With r2SCAN+rVV10 with HSE06 band edges, we obtain for the F4̄3m InAs(110)/Fm3̄m GeTe(110) interface a hole barrier from InAs into GeTe of -0.65 eV and an electron barrier from GeTe into InAs of -0.64 eV.
Calculations on the GaAs/In₀.₄₃₇₅Ga₀.₅₆₂₅As₀.₈₁₂₅P₀.₁₈₇₅ heterojunction, pseudomorphic on GaAs(001) with HSE06 + spin-orbit coupling yield an electron barrier from GaAs into In₀.₄₃₇₅Ga₀.₅₆₂₅As₀.₈₁₂₅P₀.₁₈₇₅ of -0.247 eV, a hole barrier from GaAs into In₀.₄₃₇₅Ga₀.₅₆₂₅As₀.₈₁₂₅P₀.₁₈₇₅ of -0.0724 eV, a calculated bandgap of GaAs of 1.30 eV and a calculated bandgap of In₀.₄₃₇₅Ga₀.₅₆₂₅As₀.₈₁₂₅P₀.₁₈₇₅ of 0.985 eV.
With r²SCAN, we obtain for Al₄Au₃Sr₂Ge (P4̄m2, #115) a cell volume per atom of 21.2 Å3/atom.
Calculations on the Fm3̄m NaF(100)/Fm3̄m Rb₂PbCl₆(100) interface with r2SCAN+rVV10 with HSE06 band edges yield a hole barrier from NaF into Rb₂PbCl₆ of -1.61 eV and an electron barrier from Rb₂PbCl₆ into NaF of 4.95 eV.
With r2SCAN+rVV10, we obtain for melt-quenched amorphous Al₀.₃Si₀.₃Y₀.₂₆P₀.₁₄O₁.₇₉ (remark: a learned potential made the glass; this method failed its lab check; its conductivities tend to be low) a κAF at 100 K of 0.395 W m-1 K-1, a κAF at 150 K of 0.539 W m-1 K-1, a κAF at 200 K of 0.639 W m-1 K-1, a κAF at 250 K of 0.710 W m-1 K-1, a κAF at 400 K of 0.833 W m-1 K-1 and a κAF at 500 K of 0.875 W m-1 K-1.
With anisotropic Eliashberg theory in r2SCAN, we obtain for Y₈P₄S₃ (C2/m, #12) an anisotropic Eliashberg Tc with the r2SCAN functional (incl. SOC correction, if any) of 0.1 K.
Calculations on NpY₂Cs₃S₆ (C2/m, #12) with r2SCAN+rVV10 shifted to the HSE06 gap yield a calculated energy difference ΔE (absorption onset minus band gap) of 0.09 eV, a photon energy at which the direct absorption coefficient reaches 10 μm⁻¹ of 4.02 eV, a direct contribution to the absorption coefficient at 589 nm of 3.8 per μm and a photovoltaic efficiency limit of a 0.5 μm film from direct optical transitions of 23.3 %.
Calculations on hydrogen at an interstitial site (Hᵢ) in GaBe₂AgTe₄ (I4̄, #82) with the study of a defect (r2SCAN, against HSE06's band edges) yield a defect formation energy (DFE) with EF at the center of the band gap, under defect-favoring growth conditions of 1.97 eV.
With r²SCAN, we obtain for orthorhombic ZnGeN2 (Pna21) (+2% uniaxial strain along [100]) a softest optical mode frequency at q = 0 (negative if unstable) of 129.9 cm-1, a mean clamped-ion dielectric constant of 5.566 and a n_avg (long-wavelength limit, mean over directions) of 2.359. Measurements on ZnGeN2 (Pna21) find a refractive index of 2.34 (film, at 632.8 nm, in the basal plane, TM guided mode, assumed to be n_y).
With r²SCAN, we obtain for Ba₃TeO₆ (P2₁/c, #14) a cell volume per atom of 17.1 Å3/atom.
With PBEsol+DMFT, we obtain for the neutral aluminum vacancy (VAl) (site 2 of 3) in Al₃Ir₄Fe (P4/mmm, #123) (32-atom supercell) a maximum long-time d-shell magnetic moment in the paramagnetic phase of 2.942 μ_B and a max. d-shell μ_inst of 3.083 μ_B.
With DFT-LDA, we obtain for Sc₃As₂S (Immm, #71) (remark: doubtful: the average over energy may be far from the value at the Fermi level itself, and can even change the other way) a DOS near EF (about ±0.2 eV) of 0.291 states/eV per atom.